According to DFT-r2SCAN, Ta₂NbMn₃ (space group P4/mmm) has a plasma frequency of 4.54 eV, a rms Fermi velocity of 6.70 ×10⁵ m/s, a resistivity times mean free path of 16.4 ×10⁻¹⁶ Ω m², a lowest plasma frequency of 4.48 eV, a highest plasma frequency of 4.64 eV and a resistivity times mean free path along best axis of 15.4 ×10⁻¹⁶ Ω m².
At the DFT-r2SCAN level, Y₃Sc₇ (space group C2/m) shows an elastic constant (C46) of 4.1 GPa.
According to optPBE-vdW, Sc₂IrCo (space group I4₁/amd) (remark: doubtful: it includes the strain energy of another functional's geometry) has an energy relative to the P4/mmm order with 67% unlike pairs of 2.231 meV/atom.
According to DFT-r2SCAN, the (001) surface of CuMnTiS4 (space group Imma) has a surface energy of 0.49 J/m2.
According to DFT-r2SCAN, the (001) RhAsS surface (space group Pca2₁) (S termination above Rh) has a work function of 4.96 eV.
At the rVV10 level, Sn₆As₅P (space group Cm) shows a bulk modulus of 33 GPa.
At the DFT-r2SCAN level, ordered Y₃AuSe₁.₅S₀.₅ (space group C2/m) shows a mean Bader basin volume (Y) of 15.9 Å³, a mean Bader basin volume (Au) of 35.4 Å³, a mean Bader basin volume (Se) of 31.9 Å³ and a mean Bader basin volume (S) of 29.4 Å³.
At the r2SCAN+rVV10 shifted to the HSE06 gap level, Ag₂ThBr₈ (space group C2/m) shows a refractive index at 589 nm (along b) of 1.91, a refractive index at 589 nm (at 23° from a) of 1.98 and a refractive index at 589 nm (at 45° from c) of 2.41.
At the DFT-r2SCAN level, Co₂Ni₄Rh₃ (space group P1̄) shows a resistivity times mean free path along worst axis of 12.6 ×10⁻¹⁶ Ω m² and a spin polarisation of current of 63 %.
At the DFT-r2SCAN level, Mn₃Fe₉C₄ (space group P1) shows a states at the Fermi level of 0.38 per eV per atom.
According to DFT-r2SCAN, Ca3N2 (space group R-3c) (at 600 K) has a cubic forces at classical thermal displacements percent of harmonic of 23, a four phonon percent of heat carrying phonons scattering of 7 and a tunnelling percent of conductivity of 14.
According to DFT-r2SCAN, Sr₄MgFe₃O₁₂ (space group Im3̄m) has a magnetisation of 0.53 T and a spin polarisation at Fermi level of -31 %.
According to r2SCAN with HSE06 band edges, Ge at the P position in skutterudite IrP₃ (in the growth regime where the defect forms most readily) has a formation energy with Fermi level at valence band top (charge 0) of 0.14 eV and a formation energy with Fermi level at valence band top (charge -1) of 0.15 eV.
At the DFT-r2SCAN level, K₂LiInMo₃O₁₂ (space group P2₁) shows an energy above hull of 0.0 meV/atom, a cohesive energy of 5.19 eV/atom and a density of 3.57 g/cm³.
At the r2SCAN+U level, BiFe₂CmO₆ (space group Pmc2₁) shows an electrons per atom (filled shells, Cm 6d) of 1.2, a band centre from the valence band top (filled shells, Cm 6d) of -3.30 eV, an electrons per atom (filled shells, Cm 5f) of 7.1, a band centre from the valence band top (filled shells, Cm 5f) of -0.84 eV, an electrons per atom (filled shells, O 2p) of 5.0 and a band centre from the valence band top (filled shells, O 2p) of -2.77 eV.
According to DFT-r2SCAN, Ti₅Zn₂ (space group C2/m) has a plasma frequency of 1.99 eV, a rms Fermi velocity of 1.75 ×10⁵ m/s, a resistivity times mean free path of 23.3 ×10⁻¹⁶ Ω m², a lowest plasma frequency of 1.67 eV, a highest plasma frequency of 2.31 eV and a resistivity times mean free path along best axis of 18.1 ×10⁻¹⁶ Ω m².